{"formula": "Rb2MnFeC6N6", "sg": "Fm-3m", "xc": "vdW-DF-cx", "remark": "another spin order may be lower", "total spin moment per formula unit [μB]": 5.00}
{"formula": "FeRh2In", "sg": "Pm-3m, cubic", "xc": "GGA-PBEsol", "remark": "another spin order may be lower", "total magnetization per formula unit [μB]": 4.17}
{"formula": "NaCuMnF6", "sg": "P42nm, tetragonal", "xc": "PBE+U", "remark": "another spin order may be lower", "total magnetization per formula unit [μB]": 3.00}
{"formula": "Li3Sc2PuSe6", "sg": "C2/m, monoclinic", "xc": "r²SCAN", "total magnetic moment per formula unit [μB]": 0.00}
{"formula": "BaCoTe3", "sg": "P4mm, tetragonal", "xc": "r²SCAN", "net magnetic moment [μB per formula unit]": 0.00}
{"formula": "Ag2PbHgSe3S", "sg": "Cm, monoclinic", "xc": "r2SCAN+rVV10", "total magnetization per formula unit [μB]": 0.00}
{"formula": "Y8Ru4N3", "sg": "P4/mmm, tetragonal", "xc": "r2SCAN+rVV10", "magnetic moment [μB/formula unit]": 0.00}
{"formula": "Y2O3", "sg": "Pbcn, orthorhombic", "xc": "r²SCAN", "total spin moment [μB per formula unit]": 0.00}
{"formula": "CsSc3Sb2Te2", "sg": "R-3m, rhombohedral", "xc": "r2SCAN+rVV10", "net magnetic moment [μB/formula unit]": 0.00}
{"formula": "CoPd5Cu6Sn4", "sg": "Fmmm, orthorhombic", "xc": "HSE", "remark": "another spin order may be lower", "total magnetic moment per formula unit [μB]": 1.94}
{"formula": "CaCoF4", "sg": "I4/mcm, tetragonal", "xc": "r2SCAN+U", "net moment per formula unit [μB]": 0.00}
{"formula": "NpPd2Si2", "sg": "I4/mmm", "xc": "DFT-LDA", "remark": "not the ground state", "total spin moment [μB/formula unit]": 3.64}
{"formula": "Ga5Al(BO3)6", "sg": "P-3, trigonal", "xc": "r²SCAN", "net moment [μB/formula unit]": 0.00}
{"formula": "Y2AgIn2", "sg": "P21/m, monoclinic", "xc": "r²SCAN", "magnetic moment per formula unit [μB]": 0.00}
{"formula": "HfTaB3", "sg": "Cmcm", "xc": "GGA-PBEsol", "total magnetization per formula unit [μB]": 0.00}
{"formula": "TiP2O7", "sg": "R3, rhombohedral", "xc": "r2SCAN+U+rVV10", "net magnetic moment [μB/formula unit]": 0.00}
{"formula": "Fe5Cu2Ni", "sg": "R-3m, rhombohedral", "xc": "GGA-PBEsol", "remark": "another spin order may be lower", "net magnetic moment [μB per formula unit]": 13.49}
{"formula": "VSn2S6", "sg": "C2/m", "xc": "DFT-LDA", "remark": "another spin order may be lower", "total magnetic moment per formula unit [μB]": 0.82}
{"formula": "corundum-type V2O3", "xc": "vdW-DF", "remark": "other calculations of this phase find no net moment", "total spin moment [μB per formula unit]": 3.96}
{"formula": "FeNiTlTe2", "sg": "F222, orthorhombic", "xc": "DFT-LDA", "remark": "another spin order may be lower", "total spin moment per formula unit [μB]": 2.46}
{"formula": "MgCd3Sb8Si2Br16", "sg": "P3m1, trigonal", "xc": "r2SCAN+rVV10", "total magnetization per formula unit [μB]": 0.00}
{"formula": "VMoC", "sg": "P3m1, trigonal", "xc": "GGA-PBEsol", "total spin moment [μB/formula unit]": 0.00}
{"formula": "GdFe4Si2", "sg": "P42/mnm, tetragonal", "xc": "PBE+U", "remark": "another spin order may be lower", "total magnetic moment [μB/formula unit]": 3.18}
{"formula": "Tl2MnCr2O6", "sg": "C2/c", "xc": "r2SCAN+rVV10", "remark": "the magnetic order is undecided", "net moment [μB/formula unit]": 0.00}
{"formula": "Ag2ZnSiTe4", "sg": "I-42m, tetragonal", "xc": "r2SCAN+rVV10", "net magnetic moment [μB per formula unit]": 0.00}
{"formula": "CrAu4", "sg": "I4/m, tetragonal", "xc": "PW91", "remark": "other calculations of this phase find no net moment", "net magnetic moment [μB/formula unit]": 3.81}
{"formula": "La4NCl5", "sg": "C2/m, monoclinic", "xc": "vdW-DF3-opt2", "total spin moment per formula unit [μB]": 0.00}
{"formula": "Be4Sn2O7", "sg": "P63mc, hexagonal", "xc": "r²SCAN", "net magnetic moment [μB/formula unit]": 0.00}
{"formula": "BeAg2VSe4", "sg": "I-4, tetragonal", "xc": "r²SCAN", "remark": "another spin order may be lower", "net moment per formula unit [μB]": 1.00}
{"formula": "MgFeAs2O7", "sg": "P21/c, monoclinic", "xc": "r2SCAN+U", "total magnetic moment per formula unit [μB]": 0.00}
{"formula": "YMnIrGe2", "sg": "F222, orthorhombic", "xc": "HSE", "remark": "another spin order may be lower", "magnetic moment [μB per formula unit]": 3.74}
{"formula": "Tl4Cr2F2I5Cl", "sg": "C2/m, monoclinic", "xc": "GGA-PBEsol", "remark": "another spin order may be lower", "total magnetic moment [μB per formula unit]": 8.00}